According to r2SCAN + SOC, TaCoRh [P6$_3$/mmc] has an orbital moment per Ta atom (M ∥ c) of -0.017 μ_B, an orbital moment per Co atom (M ∥ c) of 0.008 μ_B, an orbital magnetic moment of tantalum with spins along the a axis of -0.011 μ_B and an orbital magnetic moment of cobalt with spins along the a axis of 0.061 μ_B.

According to r2SCAN+rVV10, ZrP$_2$S$_7$ [Fddd] has a 11 component of the elastic stiffness tensor in Voigt notation of 23.0 GPa, a 12 component of the elastic stiffness tensor in Voigt notation of 13.4 GPa, a 13 component of the elastic stiffness tensor in Voigt notation of 5.3 GPa, a 22 component of the elastic stiffness tensor in Voigt notation of 38.0 GPa, a 23 component of the elastic stiffness tensor in Voigt notation of 8.8 GPa and a 33 component of the elastic stiffness tensor in Voigt notation of 74.8 GPa.

According to r2SCAN, Ba3Au2In3 [Cmcm] has a N(E$_F$) of 0.65 per eV per atom.

At the PBEsol+D3(BJ) level, CsH$_2$I [Pmmn] shows a lowest zone-center optical phonon frequency (negative if imaginary) of -185.9 cm-1.

According to r2SCAN, LaAuGa6 [P4/mmm] (-2% biaxial strain in the (100) plane) has a mean atomic volume of 19 Å3/atom.

At the r2SCAN level, BaSrS$_2$O$_8$ [R$\bar{3}$] (under 10 GPa) shows a mean atomic volume of 13 Å3/atom.

At the r2SCAN level, CaZn$_4$ [I4/mmm] shows a mean Ca Bader volume of 14.5 Å^3 and a mean Zn Bader volume of 19.5 Å^3.

According to r2SCAN + SOC, MnCu5 [Cmmm] has a MCA constant of 0.043 MJ/m³, a magnetic anisotropy energy (MAE) of 0.019 meV per magnetic atom, an anisotropy field of 0.16 T, a magnetic hardness parameter κ of 0.34, an upper bound on (BH)_max of 65 kJ/m³ and a μ₀M_spin of 0.68 T.

At the r2SCAN + SOC level, C$_{14}$H$_{15}$NO$_4$ [C2/c] shows a SOC-induced valence-band spin splitting of 0.00 meV, a coefficient α of the SOC-induced valence-band spin splitting of 0.00 eV Å, a conduction-band spin splitting Δ$_c$ of 0.00 meV and a conduction-band spin-splitting coefficient α of 0.00 eV Å.

At the PBEsol level, Sr2O5I [C2] shows a mean atomic volume of 18 Å3/atom.

In the lab, PbO2 (β, P42/mnm) at ambient pressure shows an optical gap of 1.7 eV. At the LDA level, fluorite-type lead dioxide (under 1.5 GPa) shows a computed E$_g$ of 0.0 eV.

At the r2SCAN+U level, Li$_2$V(CO$_3$)$_2$ [P2$_1$/c] shows an E$_{form}$ of -2.0 eV/atom.

At the r2SCAN+U level, YFe2CmO6 [Pmc21] shows a computed smallest direct gap of 2.58 eV and a computed band gap in the presence of spin-orbit coupling of 2.07 eV.

According to r2SCAN, ScCoGa [P$\bar{6}$2m] has a free-carrier plasma frequency of 2.05 eV, a root mean square (RMS) electron velocity on the Fermi surface of 2.09 ×10⁵ m/s, a bulk resistivity × electron mean free path of 26.7 ×10⁻¹⁶ Ω m², a smallest intraband plasma frequency of 1.98 eV, a largest intraband plasma frequency of 2.18 eV and a figure of merit ρλ along the optimal transport axis of 24.5 ×10⁻¹⁶ Ω m².

At the r2SCAN shifted to the HSE06 gap level, AgZnF$_4$ [P2$_1$/c] shows a n(0) of 1.77, an electronic contribution to the dielectric constant of 3.14, a real part of the complex refractive index at 589 nm of 1.90, a long-wavelength birefringence of 0.185, an optical anisotropy Δn (589 nm) of 0.259 and an Abbe value of 4.9.

According to r2SCAN shifted to the HSE06 gap, BaCa$_2$AgF$_8$ [P$\bar{1}$] has a threshold energy for direct absorption of 1 per micrometer of 3.35 eV, a computed absorption threshold measured from the band-gap energy of 0.36 eV, a threshold energy for direct absorption of 10 per micrometer of 4.69 eV, an absorption coefficient at 589 nm from direct transitions of 0.00 per μm and an ideal solar cell efficiency for a 0.5 μm thick absorber with direct absorption only of 1.3 %.

According to r2SCAN+rVV10, Bi3ScS6 [R-3] has a Bi-projected mean phonon frequency of 74 cm-1, a Sc-projected mean phonon frequency of 204 cm-1 and a S-projected mean phonon frequency of 204 cm-1.

At the HSE06 level, SrRuFeP$_2$ [I$\bar{4}$m2] (remark: doubtful: it includes the strain energy of another functional's geometry) shows an E$_{form}$ of -0.7 eV/atom.

According to r2SCAN+rVV10, Sn3Se2S2 [C2/m] has a principal EFG component V$_{zz}$ at the Se site of 12.5 ×10²¹ V/m², a Se quadrupolar asymmetry parameter η$_Q$ of 0.14, a principal EFG component V$_{zz}$ at the S site of -4.73 ×10²¹ V/m², a S quadrupolar asymmetry parameter η$_Q$ of 0.78, an absolute value of eQV_zz/h at the sulfur nucleus of 7.93 MHz and a frequency of the uppermost S NQR line of 4.35 MHz.

At the r2SCAN level, CrAu7 [Fm-3m] shows an Au–Au nearest-neighbor distance of 2.90 Å and a Cr–Au nearest-neighbor distance of 2.90 Å.

According to r2SCAN+rVV10 with HSE06 band edges, La on Sr's site in SrSeO3 [P21/c] (in the growth that favours it most) has a ΔE$_f$(q = +1) with the Fermi energy at the VBM of -1.89 eV, a ΔE$_f$(q = 0) with the Fermi energy at the VBM of 2.30 eV, a ΔE$_f$(q = -1) with the Fermi energy at the VBM of 5.40 eV, a ΔE$_f$(q = -2) with the Fermi energy at the VBM of 9.82 eV and a ΔE$_f$(q = -3) with the Fermi energy at the VBM of 13.57 eV.

At the r2SCAN level, Y$_6$Ni$_2$In [Immm] shows an ε$_2$^inter(3 eV) of 11 and an ε$_2$^inter(5 eV) of 5.6.

At the r2SCAN shifted to the HSE06 gap level, Rb$_2$Tl$_3$PuO$_6$ [C2/m] shows a RI at 589 nm (vibration direction 4° from a) of 2.38, a refractive index n along [010] at λ = 589 nm of 2.40 and a n(589 nm) nearly ⊥ ab of 2.49.

At the r2SCAN level, NbNiB [Cmcm] shows a ρλ along the worst axis of 30.7 ×10⁻¹⁶ Ω m².